Zr₁₀In₃Bi₃ [P6̄2m] was studied in r²SCAN, where its incompressibility equals 104 GPa. ordered Cs₁.₅Rb₀.₅PbSn [Cc] was studied in r²SCAN+rVV10, where its incompressibility equals 12 GPa. Within PET-OMAD-S (machine-learned potential), LaYGaZn [F4̄3m] is found to have an incompressibility of 60 GPa. Within r²SCAN, Ca₂Ni₃ [P3̄m1] is found to have an incompressibility of 45 GPa. Within r²SCAN, Mo₃PtN [Pm3̄m] is found to have an incompressibility of 302 GPa. ordered Hg₀.₇₅Zn₀.₂₅Te [Pc] was studied in Stillinger-Weber (force field), where its incompressibility equals 45 GPa. RbHCl₂ [I4/mcm] was studied in r²SCAN+rVV10, where its incompressibility equals 17 GPa. Within r²SCAN, DyIrSi [Pnma] is found to have an incompressibility of 155 GPa. In the lab, CuFeO2 (R-3m) shows a bulk modulus of 156 GPa (delafossite, powder, 3rd-order Birch-Murnaghan fit, high-pressure XRD). Within r²SCAN+U+rVV10, rhombohedral cuprous ferrite is found to have an incompressibility of 163 GPa. LaMgIn2 [P4/mmm] was studied in r²SCAN, where its incompressibility equals 52 GPa. TbNiGa₂ [Cmcm] was studied in r²SCAN, where its incompressibility equals 101 GPa. Within GGA-PBEsol, Sc₄Pd₃PtBi₄ [P4̄3m] is found to have an incompressibility of 100 GPa. Within r²SCAN+rVV10, BaIn2Te2S2 [Cccm] is found to have an incompressibility of 29 GPa. TiW₄Si₁₀ [I4/mmm] was studied in r²SCAN, where its incompressibility equals 214 GPa. CdYAuGa [F-43m] was studied in GGA-PBEsol, where its incompressibility equals 90 GPa. CdGa₂GeN₄ [Pmn2₁] was studied in r²SCAN+rVV10, where its incompressibility equals 184 GPa.